{"compound": "PbCd3S4", "space_group": "Cm", "method": "HSE06", "unit cell volume [Å³]": 423.7, "number of atoms in the cell": 16}
{"compound": "CaYRu4Si4", "space_group": "P4/mmm", "method": "r²SCAN", "volume of the unit cell (Z = 1) [Å³]": 167.3}
{"compound": "RbTi2W5Bi", "space_group": "P4/nmm", "method": "r2SCAN+rVV10", "volume of the conventional unit cell [Å³]": 386.8, "number of atoms in the cell": 18}
{"compound": "Ti5WCo4", "space_group": "P4/mmm", "method": "r2SCAN+rVV10", "unit cell volume (Z = 1) [Å³]": 134.0}
{"compound": "ScTi9N9", "space_group": "P-1", "method": "r²SCAN", "cell volume [Å³]": 192.5, "number of atoms in the cell": 19}
{"compound": "KLiCdS2", "space_group": "I-4m2", "method": "r²SCAN", "cell volume [Å³]": 233.7, "number of atoms in the cell": 10}
{"compound": "InAl2P3", "space_group": "C2/m", "method": "r²SCAN", "unit cell volume [Å³]": 540.4, "number of atoms in the cell": 24, "volume per atom [Å³]": 22.52}
{"compound": "CuCd2GaS4", "space_group": "Cm", "method": "HSE06", "volume of the unit cell (Z = 2) [Å³]": 368.2, "volume per atom [Å³]": 23.01}
{"compound": "Sn8GeSi", "space_group": "I-4", "method": "LDA", "cell volume [Å³]": 604.5, "number of formula units Z": 2}
{"compound": "MnCoPd2", "space_group": "C2/m", "method": "LDA", "conventional cell volume (8 atoms) [Å³]": 103.2, "volume per atom [Å³]": 12.89}
{"compound": "tricopper germanide", "space_group": "I4/mmm", "method": "r²SCAN", "cell volume V (Z = 2) [Å³]": 98.96}
{"compound": "Si2TeS3", "space_group": "C2", "method": "PET-OMAD-S (machine-learned potential)", "volume of the conventional unit cell [Å³]": 298.6, "number of formula units Z": 2}
{"compound": "PdGa2F8", "space_group": "C2/m", "method": "r2SCAN+rVV10", "cell volume (Z = 2) [Å³]": 252.4}
{"compound": "CsHoZnTe3", "space_group": "Cmcm", "method": "r²SCAN", "unit-cell volume (Z = 4) [Å³]": 877.4}
{"compound": "delta-niobium(III) nitride", "method": "PET-MAD-S 1.6 (machine-learned potential)", "unit cell volume [Å³]": 86.33, "number of atoms in the cell": 8}
{"compound": "skutterudite cobalt triarsenide", "method": "BEEF-vdW", "volume of the conventional unit cell [Å³]": 575.7, "number of formula units Z": 8}
{"compound": "Hf4WC2N3", "space_group": "I4mm", "method": "r²SCAN", "unit cell volume [Å³]": 229.3, "number of formula units Z": 2}
{"compound": "LuAl2N3", "space_group": "Imm2", "method": "PBEsol", "unit cell volume [Å³]": 146.4, "number of formula units Z": 2}
{"compound": "BaMn3Fe3O11", "space_group": "Cmcm", "method": "r2SCAN+U", "unit cell volume [Å³]": 776.9, "number of atoms in the cell": 72}
{"compound": "AgZn5", "space_group": "P-62m", "method": "r²SCAN", "unit cell volume [Å³]": 87.00, "number of atoms in the cell": 6, "volume per atom [Å³]": 14.50}
{"compound": "Zn2In2S5", "space_group": "R3m", "method": "r2SCAN+D3(BJ)", "unit cell volume (hexagonal axes, Z = 3) [Å³]": 586.7, "volume per atom [Å³]": 21.73}
{"compound": "lillianite (Pb3Bi2S6)", "method": "r2SCAN+D4", "cell volume V (Z = 4) [Å³]": 1144}
{"compound": "CaCuSn", "space_group": "Imm2", "method": "r²SCAN", "conventional cell volume [Å³]": 796.7, "number of atoms in the cell": 36, "volume per atom [Å³]": 22.13}
{"compound": "xenon(II) fluoride", "space_group": "I4/mmm", "method": "r2SCAN+D4", "unit cell volume [Å³]": 125.8, "number of formula units Z": 2}